Calculated properties

[r2SCAN+rVV10] molybdenum sulfide (Mo9S26) (Cm): net moment = 0.00 μB/formula unit
[HSE] vanadium oxide (V2O5) (Pmmn): net moment = 0.00 μB/formula unit
[r2SCAN+rVV10] RuC3O3Cl2 (C2/m): net moment = 0.00 μB/formula unit
[r²SCAN] CaAu12Pb3Bi2 (P3m1): net moment = 0.00 μB/formula unit
[HSE] Cl1 Mo1 O4 Sm1 (C2/m) (remark: 4f moments left out): net moment = 0.00 μB/formula unit
[GGA-PBEsol] URuAl5 intermetallic (P4/mmm) (remark: not the ground state): net moment = 1.72 μB/formula unit
[r2SCAN+rVV10] indium germanide (InGe) (F-43m): net moment = 0.00 μB/formula unit
[r²SCAN] zirconium niobium silicide (ZrNbSi) (I4/mmm): net moment = 0.00 μB/formula unit
[r²SCAN] LiNi2Al3 intermetallic (P-3m1): net moment = 0.00 μB/formula unit
[r²SCAN] O27 Sb10 Sr8 (R-3): net moment = 0.00 μB/formula unit
[GGA-PBEsol] C2 I1 La2 (P3121): net moment = 0.00 μB/formula unit
[LDA] Cr2 S1 Se1 (P4mm) (remark: doubtful; another spin order may be lower): net moment = 0.53 μB/formula unit